{"compound": "RbCaYCl6", "space_group": "P-31c", "method": "r2SCAN+rVV10 shifted to the HSE06 gap", "no(589 nm)": 1.64, "refractive index nc at 589 nm": 1.63}